Calculated properties

NaCaYWO6 (P21, no. 4); r2SCAN, at 0 K, by one route; spontaneous polarisation 22.8 μC cm⁻²
MgAl2SiN4 (Pmn21); r2SCAN, at 0 K, by one route; spontaneous polarisation 133.2 μC cm⁻²
RhP3O9 (Cc, no. 9); DFT-r2SCAN; spontaneous polarisation 0.5 μC cm⁻²; barrier height for polarisation switching, upper bound 1.1 meV per atom; polar double-well depth (upper bound) 1.1 meV per atom; excess energy of the non-polar reference phase over the polar crystal 1.1 meV per atom
Ba8ZrTi7O24 (I4mm, no. 107); DFT-r2SCAN; spontaneous polarisation 33.9 μC cm⁻²; barrier height for polarisation switching, upper bound 5.3 meV per atom; polar double-well depth (upper bound) 5.3 meV per atom; upper bound on the ideal switching field 3.0 MV/cm; excess energy of the non-polar reference phase over the polar crystal 5.3 meV per atom